DFT results

formula, symmetry, system, method, remark, average electron effective mass [m₀]
CsKNaUCl6, "F-43m, no. 216", -, r²SCAN, -, 0.49
C19H16FeOS, "P1, no. 1", -, r²SCAN+rVV10, -, 7.70
Bi2Ga2Al2O9, "Pbam, no. 55", -, r²SCAN, -, 0.63
Mg2HfZrN4, "P2/m, no. 10", (001) plane strained biaxially by -1%, r²SCAN, doubtful, 0.36
alfredopetrovite (Al2(SeO3)3·6H2O), -, -, r²SCAN+rVV10, -, 9.40
Bi2GaS4I, "C2/m, no. 12", -, BLYP, -, 0.39
Na3Pm2AcS6, "C2/m, no. 12", -, r²SCAN+rVV10, -, 0.56
BaSe2, "I4/mmm, no. 139", -, GGA-PBEsol, -, 0.72